Calculations on Nb2Tl2O7 in #74 with DFT-HSE06 yield a net moment of 0.00 μB/formula unit.

Calculations on PuBiBa2O6 in #12 with r2SCAN+U yield a net moment of 0.00 μB/formula unit.

With DFT-r2SCAN, we obtain for AuKO2 in #63 a net moment of 0.00 μB/formula unit.

Calculations on CaMgZn2(NH2)3F5 in P1 with DFT-HSE06 yield a net moment of 0.00 μB/formula unit.

With DFT-r2SCAN, we obtain for Sn3PdBa in #107 a net moment of 0.00 μB/formula unit.

With DFT-r2SCAN, we obtain for GaNi2S3 in #119 a net moment of 0.00 μB/formula unit.

With TPSS, we obtain for Pd2Co2Fe in #139 a net moment of 7.00 μB/formula unit.

Calculations on Sn11Cu4Te13 in #164 with DFT-r2SCAN yield a net moment of 0.00 μB/formula unit.

Calculations on Cu6ZnSi in Fm-3m with DFT-r2SCAN yield a net moment of 0.00 μB/formula unit.

With DFT-r2SCAN, we obtain for SrI4 in #12 a net moment of 0.00 μB/formula unit.

Calculations on In2Cu2Co in #156 with MVS (remark: doubtful; another spin order may be lower) yield a net moment of 1.31 μB/formula unit.

Calculations on PtTe2 in P63/mmc with r2SCAN+rVV10 yield a net moment of 0.00 μB/formula unit.

With DFT-r2SCAN, we obtain for Fe4Cs4O7F2 in #150 a net moment of 0.00 μB/formula unit.

Calculations on Pu3Rh9Pb2B4 in P6/mmm with DFT-PBE yield a net moment of 15.80 μB/formula unit.

With DFT-PBEsol, we obtain for Ti2MnRh5B2 in P4/mbm a net moment of 0.00 μB/formula unit.

Calculations on Ta2Cu3O8 in #2 with DFT-PBEsol (remark: the magnetic order is undecided) yield a net moment of 1.00 μB/formula unit.

With DFT-r2SCAN, we obtain for W2TiSi6 in #139 a net moment of 0.00 μB/formula unit.

With DFT-r2SCAN, we obtain for TiPtCoAl in F-43m (remark: not the ground state) a net moment of 2.00 μB/formula unit.

With LDA+U, we obtain for MnRbKF5 in #47 (remark: another spin order may be lower) a net moment of 4.0 μB/formula unit.

With r2SCAN+rVV10, we obtain for TiLi2F6 in #162 a net moment of 0.00 μB/formula unit.

Calculations on AuPt9 in #12 with r2SCAN+rVV10 yield a net moment of 0.00 μB/formula unit.

With r2SCAN+rVV10, we obtain for Cd2Hg2MgTe5 in #119 a net moment of 0.00 μB/formula unit.

With rev-vdW-DF2+U, we obtain for NaCoO2 in P4/nmm (remark: not the ground state) a net moment of 4.0 μB/formula unit.

Calculations on Y5Sc4 in I4/mmm with DFT-r2SCAN yield a net moment of 1.96 μB/formula unit.